When a cubic CrN(100)/tetragonal SnF<sub>4</sub>(001) stack is calculated with r2SCAN+rVV10 with HSE06 band edges, the valence offset (film less substrate) is 4.65 eV and the conduction offset (film less substrate) is 0.73 eV.

When orthorhombic InPbNa<sub>2</sub>Cl<sub>5</sub> [Cmc2<sub>1</sub>] is calculated with r2SCAN+rVV10, the mean Bader basin volume (Na) is 9.7 Å³, the mean Bader basin volume (Pb) is 23.6 Å³, the mean Bader basin volume (In) is 35.5 Å³ and the mean Bader basin volume (Cl) is 34.9 Å³.

When CsSnBO3 [P213] is calculated with r²SCAN, the mean Bader basin volume (Cs) is 39.9 Å³, the mean Bader basin volume (Sn) is 28.5 Å³, the mean Bader basin volume (B) is 1.7 Å³ and the mean Bader basin volume (O) is 18.2 Å³.

We ran MACE-MPA-0 (machine-learned potential) on tetragonal Tl<sub>2</sub>Ba<sub>3</sub>O<sub>6</sub> [I4/mmm] (remark: without LO-TO splitting) and found that its highest zone-center phonon frequency is 459 cm⁻¹.

When monoclinic Cu<sub>2</sub>BaF<sub>7</sub> [C2/c] is calculated with r²SCAN (remark: without LO-TO splitting), the highest zone-center phonon frequency is 546 cm⁻¹.

When monoclinic ThCs<sub>2</sub>Cl<sub>8</sub> [C2/m] is calculated with r2SCAN+rVV10, the hole mass (along b) is 3.8 m_e, the hole mass (at 17° from the normal to the bc plane) is 4.3 m_e and the hole mass (at 17° from c) is 9.3 m_e.

When rhombohedral TiAl<sub>2</sub>CoO<sub>6</sub> [R3] is calculated with r2SCAN+U, the net magnetic moment is 0.00 μB per atom.

We ran r2SCAN+rVV10 on Cs4RbK3Cl8 [R-3m] and found that its electron density of states mass is 0.43 m_e, its effective density of conduction states at 300 K is 7.2e+18 per cm³, its distance to the next conduction band is 0.36 eV, its hole mass is 5.5 m_e, its hole density of states mass is 9.8 m_e and its effective density of valence states at 300 K is 7.7e+20 per cm³.

When Heusler Rh2CuSn [Fm-3m] is calculated with PBEsol with spin–orbit coupling, the plasma energy is 4.9 eV, the root mean square Fermi speed is 0.56 ×10⁶ m/s, the states of both spins at Fermi level is 0.42 per eV per atom, the electron phonon coupling lambda is 0.10, the transport electron phonon coupling is 0.11 and the phonon energy below which half of the transport coupling lies is 14 meV.

When trigonal Pu<sub>2</sub>AsO<sub>2</sub> [P-3m1] is calculated with HSE06, the calculated band gap is 0.00 eV.

When triclinic Sn<sub>2</sub>CrF<sub>6</sub> [P-1] is calculated with r2SCAN+U+rVV10, the largest spin moment within a sphere is 3.01 μB.

When MnPd5Au2 [I4/mmm] is calculated with r²SCAN, the mean Bader charge (Mn) is 1.04 e, the mean Bader charge (Pd) is -0.08 e and the mean Bader charge (Au) is -0.31 e.

When tetragonal PbBeSb<sub>2</sub> [I-42d] (+1% isotropic strain within the (100) plane) is calculated with PBEsol, the lowest optical phonon at the zone centre (negative if imaginary) is 40.79 cm⁻¹.

When orthorhombic Hf<sub>2</sub>NiO<sub>5</sub> [Cmcm] is calculated with r2SCAN+U, the density is 9.01 g/cm³ and the energy above competing phases is 323 meV/atom.

When B11 AgTi [P4/nmm] ([100], [001] shear strain component = +3.6%) is calculated with PBEsol, the density of states within about 0.2 eV of the Fermi level is 0.468 states/eV per atom, the mean Fermi velocity is 3.797 10⁵ m/s, the energy relative to the unstrained cell is 4.472 meV/atom and the shear stress is 2.394 GPa.

When tetragonal GaInCu<sub>2</sub>S<sub>4</sub> [I-4] (at T = 300 K) is calculated with r²SCAN, the median free path (heat carriers) is 160 nm, the median speed (heat carriers) is 2.5 km/s and the median lifetime (heat carriers) is 63 ps.

We ran r²SCAN on monoclinic Cd<sub>2</sub>Li<sub>2</sub>TeO<sub>6</sub> [C2/m] and found that its electron density of states mass is 0.39 m_e, its effective density of conduction states at 300 K is 6.1e+18 per cm³, its distance to the next conduction band is 3.32 eV, its hole mass is 5.2 m_e, its hole density of states mass is 6.2 m_e and its effective density of valence states at 300 K is 3.9e+20 per cm³.

We ran HSE06 with spin–orbit coupling on the MgS/GaAs heterojunction on GaAs(110) (remark: this method failed a lab check: barrier for electrons) and found that its electron barrier from the first layer into the second is -0.532 eV.

When Rb2HgBr [Cmcm] is calculated with r2SCAN+rVV10, the mean Bader charge (Rb) is 0.76 e, the mean Bader charge (Hg) is -0.66 e and the mean Bader charge (Br) is -0.86 e.

We ran r2SCAN with HSE06 band edges on a Fe substitutional on Zn (FeZn) in tetragonal ZnNaP [P4/nmm] and found that its zero phonon line (hole capture at charge -1) is 1.22 eV, its relaxation energy (hole capture at charge -1) is 0.33 eV, its mean phonon energy (hole capture at charge -1) is 30 meV, its lower bound on the Huang Rhys factor (hole capture at charge -1) is 11.1, its classical barrier to nonradiative capture (hole capture at charge -1) is 0.60 eV and its emission peak if radiative (hole capture at charge -1) is 0.89 eV.

Experiment gives RbI (Fm-3m) a band gap of 6.3 eV (NaCl structure). When rock-salt RbI is calculated with HSE06, the calculated band gap is 4.93 eV.

When trigonal Ge<sub>3</sub>Si<sub>2</sub>O<sub>25</sub>P<sub>6</sub> [P-31c] is calculated with r²SCAN, the mean Bader charge (Ge) is 2.74 e, the mean Bader charge (Si) is 3.37 e, the mean Bader charge (P) is 3.93 e and the mean Bader charge (O) is -1.54 e.

When cubic In<sub>8</sub>Ca<sub>19</sub>N<sub>7</sub> [Fm-3m] is calculated with r²SCAN, the electrons per atom (filled shells, In 5s) is 1.4, the band centre from the Fermi level (filled shells, In 5s) is -5.42 eV, the electrons per atom (filled shells, In 5p) is 2.9, the band centre from the Fermi level (filled shells, In 5p) is -1.92 eV, the electrons per atom (filled shells, N 2p) is 4.9 and the band centre from the Fermi level (filled shells, N 2p) is -2.33 eV.

We ran r²SCAN on the rhombohedral ZnCo<sub>4</sub>Si<sub>3</sub>(10-11) surface [R3] (outermost layer CoSi, subsurface CoSi and Co) and found that its work function is 4.61 eV.